Calculations on Cd2TeSe (Cm, monoclinic) with DFT (PBEsol) yield an average bond length from Se to its 4 closest atoms of 2.665 Å and an average bond length from Te to its 4 closest atoms of 2.789 Å.